Computed values

With DFT-r2SCAN, we obtain for monoclinic LiBaB3S6 (Cc) an elastic constant (C11) of 57.7 GPa, an elastic constant (C12) of 19.1 GPa, an elastic constant (C13) of 15.0 GPa, an elastic constant (C22) of 55.3 GPa, an elastic constant (C23) of 13.2 GPa and an elastic constant (C33) of 22.0 GPa.

With r2SCAN+rVV10, we obtain for orthorhombic BaY2Se4 (barium yttrium selenide) (Pnma) an elastic constant (C44) of 36.4 GPa, an elastic constant (C55) of 24.5 GPa and an elastic constant (C66) of 30.3 GPa.

With DFT-r2SCAN, we obtain for Zr2Pt (I4/mcm) an elastic constant (C11) of 199 GPa, an elastic constant (C12) of 152 GPa, an elastic constant (C13) of 96.7 GPa, an elastic constant (C33) of 242 GPa, an elastic constant (C44) of 31.0 GPa and an elastic constant (C66) of 7.4 GPa.

With DFT-r2SCAN, we obtain for orthorhombic Ca2Pd3P3 (calcium palladium phosphide) (Immm) an elastic constant (C11) of 150 GPa, an elastic constant (C12) of 64.0 GPa, an elastic constant (C13) of 67.7 GPa, an elastic constant (C22) of 186 GPa, an elastic constant (C23) of 95.5 GPa and an elastic constant (C33) of 206 GPa.